First-principles data

Calculations on S4 Y3 in Cmmm with r²SCAN yield a volume of 24 Å³ per atom.
Calculations on As1 Au1 Cu2 Se4 in P-42m with GGA-PBEsol yield a reflectance at 589 nm of 48.63 %, a refractive index at 589 nm of 2.972, an extinction coefficient at 589 nm of 2.714, a refractive index at 193 nm of 1.629 and an extinction coefficient at 193 nm of 2.069.